First-principles data

Formula & Symmetry & System & Theory & Remark & Result \\
\hline
Co7Pt3 & C2/m & - & r2SCAN + SOC & - & spin magnetisation 1.41 T \\
triclinic HfPd7Au4 & P-1 & - & DFT-r2SCAN & - & energy of formation -0.36 eV/atom \\
trigonal Ge2Si3C3 & P3m1 & [11-20], [1-100] shear strain component = +3% & PET-OMAD-S (machine-learned potential) & - & lowest optical phonon at the zone centre (negative if imaginary) 95.05 cm⁻¹ \\
cubic Mn2Pt2O7 & Fd-3m & - & r2SCAN+U & - & bulk modulus 184 GPa \\
LaTeF & P63/mmc & holes & HSE06 + SOC & - & highest power factor over relaxation time (300 K) 4.1 ×10¹⁰ W/(m K² s); highest power factor over relaxation time (600 K) 15 ×10¹⁰ W/(m K² s); highest power factor over relaxation time (900 K) 29 ×10¹⁰ W/(m K² s) \\
rhombohedral YIr3Si7 & R-3c & - & DFT-r2SCAN & - & interband ε2 (3 eV) 20; interband ε2 (5 eV) 17 \\
monoclinic BiGa2O5 & Pc & - & r2SCAN+rVV10 & - & energy of formation -1.75 eV/atom \\
Ba2AlNbO6 & Fm-3m & Tm on Ba's site, in the growth that favours it most & r2SCAN with HSE06 band edges & further charges may be stable & formation energy with Fermi level at valence band top (charge +1) -0.88 eV; formation energy with Fermi level at valence band top (charge 0) 2.93 eV \\